First-principles data

| crystal | space group | system | method | remark | result |
|---|---|---|---|---|---|
| orthorhombic CsCe<sub>2</sub>CuSeS<sub>3</sub> | Cmcm | - | r2SCAN+rVV10 | - | effective mass of holes in the a direction 29 mₑ |
| hexagonal HfCuSn | P6<sub>3</sub>/mmc | - | rVV10 | doubtful: it includes the strain energy of another functional's geometry | formation energy per atom -0.2 eV per atom |
| BeZnSn2As4 | I-42m | - | r2SCAN + spin-orbit coupling | The undoped crystal's own electrons and holes change the coefficient by 10 μV/K or more up to 10¹⁸ per cm³ at 600 K and up to 10¹⁹ at 900 K, and the second set's often at heavier doping and lower temperature too. Those values, of which some even have their sign reversed, hang on the gap, and on giving electrons and holes the same relaxation time. r2SCAN usually makes a gap too narrow. HSE06 gives these bands a gap of 0.73 eV | 300 K conductivity-to-relaxation-time ratio (undoped) 0.00059 ×10¹⁸ per Ω m s; 600 K conductivity-to-relaxation-time ratio (undoped) 0.076 ×10¹⁸ per Ω m s; 900 K conductivity-to-relaxation-time ratio (undoped) 0.54 ×10¹⁸ per Ω m s |
| omega-iron | P6/mmm | - | PET-OMat-S (machine-learned potential) | - | lowest Γ-point phonon frequency excluding acoustic modes (imaginary reported as negative) 37.70 cm⁻¹ |
| rhombohedral Ba<sub>3</sub>Cr<sub>2</sub>S<sub>6</sub> | R-3c | - | r2SCAN meta-GGA | - | energy above the convex hull 26 meV per atom; cohesion energy 4.60 eV per atom; theoretical density 4.48 g/cm³ |
| monoclinic KSc<sub>5</sub>S<sub>8</sub> | C2/m | - | r2SCAN shifted to the HSE06 gap | - | theoretical absorption threshold measured from the band-gap energy 0.53 eV; direct-transition absorption onset at α = 10 × 10⁴ cm⁻¹ 3.38 eV; absorption coefficient at 589 nm from direct transitions 0.00 per μm; ideal PCE at 0.5 μm absorber thickness (direct transitions only) 4.7 % |
| monoclinic LiBa<sub>2</sub>NpO<sub>6</sub> | C2/m | - | r2SCAN shifted to the HSE06 gap + spin-orbit coupling | - | theoretical absorption threshold measured from the band-gap energy 0.03 eV; direct-transition absorption onset at α = 10 × 10⁴ cm⁻¹ 4.30 eV; absorption coefficient at 589 nm from direct transitions 0.00 per μm; ideal PCE at 0.5 μm absorber thickness (direct transitions only) 7.4 % |
| cubic BiIrSe | P2<sub>1</sub>3 | substitutional I on the Se site, in the growth environment that most promotes this defect | r2SCAN with HSE06 band edges | further charges may be stable | formation energy ΔE<sub>f</sub> with the Fermi level at the center of the bandgap 1.54 eV |
| monoclinic Ca<sub>2</sub>PdSn<sub>3</sub> | Cm | - | r2SCAN meta-GGA | - | density of states at the Fermi level with spin-orbit coupling 0.36 per eV per atom |
| Sc2S3 | P-1 | Cl on S's site, site 2i at 0.35 0.22 0.38, in the growth that favours it most | r2SCAN with HSE06 band edges | - | defect formation energy of the +1 charge state for E<sub>F</sub> at the valence band edge -1.38 eV; defect formation energy of the 0 charge state for E<sub>F</sub> at the valence band edge 0.81 eV |
| monoclinic Sr<sub>2</sub>VMoO<sub>6</sub> | P2/m | - | r2SCAN+U | - | V-site V<sub>zz</sub> -6.62 ×10²¹ V/m²; EFG asymmetry parameter η at the V site 0.12; V quadrupolar coupling constant C<sub>Q</sub> (absolute value) 8.32 MHz; highest nuclear quadrupole resonance frequency of vanadium 1.78 MHz; Mo-site V<sub>zz</sub> 0.99 ×10²¹ V/m²; EFG asymmetry parameter η at the Mo site 0.71 |
| trigonal Li<sub>2</sub>Nb<sub>2</sub>Se<sub>3</sub>Te | P3m1 | - | MACE-MPA-0 (machine-learned potential) | - | volume 19 Å^3/atom |